DFT results

* rhombohedral SrLi₄P₂ (R3̄m, #166), at T = 300 K: r²SCAN lattice thermal conductivity within one 100 nm grain (a) 3.2 W/(m K), lattice thermal conductivity within one 100 nm grain (b) 3.2 W/(m K), lattice thermal conductivity within one 100 nm grain (c) 1.6 W/(m K)